Simulation summary

| Crystal | Symmetry | Case | Method | Remark | Result | measured |
|---|---|---|---|---|---|---|
| Ar (100)/SrSiO₃ (100) heterojunction, lattice match 2 | - | - | r2SCAN+rVV10 with HSE06 band edges | - | valence-band edge of Ar above that of SrSiO₃ -4.36 eV; conduction-band edge of Ar above that of SrSiO₃ -0.408 eV | - |
| tetragonal ScTiTaO₆ | #102 | conduction electrons | r2SCAN + spin-orbit coupling | - | thermoelectric power at 300 K and a carrier density of 1e+18 cm⁻³ -691 μV/K; thermoelectric power at 300 K and a carrier density of 1e+19 cm⁻³ -493 μV/K; thermoelectric power at 300 K and a carrier density of 1e+20 cm⁻³ -297 μV/K; thermoelectric power at 300 K and a carrier density of 1e+21 cm⁻³ -115 μV/K | - |
| monoclinic SbOBr (antimony oxybromide) | #12 | - | r2SCAN+rVV10 | - | calculated minimum direct band gap 2.48 eV; calculated E_gap with SO coupling 2.45 eV | - |
| CrNiRh2 | I4/mmm | - | r²SCAN | - | mean Bader basin volume V_Bader of Cr 9.7 Å³; mean Bader basin volume V_Bader of Ni 11.0 Å³; mean Bader basin volume V_Bader of Rh 15.3 Å³ | - |
| orthorhombic Ca₂Ru₂O₇(101) slab | #46 | terminated by half a layer of O, with O and 2 O beneath | r²SCAN | - | vacuum work function 5.2 eV | - |
| Au (111)/Cs₂TeCl₆ (111) stack, lattice match 2 | - | - | r2SCAN+rVV10 | this method failed a lab check: work of separation | work per unit area to separate the interface into two free surfaces 0.384 J m-2 | - |
| schreibersite (Fe₂NiP) | - | - | r²SCAN | - | mean Bader basin volume V_Bader of Fe 10.3 Å³; mean Bader basin volume V_Bader of Ni 10.7 Å³; mean Bader basin volume V_Bader of P 13.3 Å³ | - |
| trigonal KScMo₂O₈ (potassium scandium molybdate) | #164 | - | r²SCAN | - | modulus of rigidity 20.2 GPa; Young's modulus 51.1 GPa; negative ratio of transverse to axial strain 0.27; D_calc 3.22 g/cc; bulk modulus 31.5 GPa; universal anisotropy 1.0 | density 3.22 g/cm³ (directly measured density) |